First-principles data

FeNiCu2 (I-4m2) | MS-B86bl | volume of the unit cell: 90.78 Å³ | number of atoms in the cell: 8 | volume per atom: 11.35 Å³
ZrMoSiGe (Pmmm) | r2SCAN | conventional cell volume (Z = 1): 66.33 Å³